Computed values

With PBEsol+DMFT, we obtain for Al6Nb (#12) (uniaxial [001] strain of +1.6%) a Sommerfeld coefficient of 8.162 mJ/(mol K²).

Calculations on CoGe (#62) with r2SCAN yield a constant-volume heat capacity at 50 K of 7.6 J/(mol K), a constant-volume heat capacity at 100 K of 25.4 J/(mol K), a constant-volume heat capacity at 200 K of 41.2 J/(mol K), a constant-volume heat capacity at 298 K of 45.6 J/(mol K), a constant-volume heat capacity at 600 K of 48.8 J/(mol K) and a constant-volume heat capacity at 1000 K of 49.4 J/(mol K).